{"formula": "GdAu3Al7", "sg": "R-3c", "case": "155Gd Mössbauer spectrum", "xc": "DFT (r2SCAN)", "δ(Gd) relative to the SmPd₃ source [mm/s]": 0.59, "Gd Mössbauer quadrupole coupling constant e²qQ [mm/s]": 1.53, "main component V_zz of the EFG tensor at Gd [×10²¹ V/m²]": 3.48, "Gd-site field-gradient asymmetry parameter": 0.03}
{"formula": "Gd1 O8 V2 Yb1", "sg": "I4̄m2, #119", "case": "155Gd Mössbauer spectroscopy", "xc": "DFT (r2SCAN)", "δ(Gd) relative to the SmPd₃ source [mm/s]": 0.58, "Gd Mössbauer quadrupole coupling constant e²qQ [mm/s]": 4.00, "main component V_zz of the EFG tensor at Gd [×10²¹ V/m²]": 9.08, "Gd-site field-gradient asymmetry parameter": 0.01}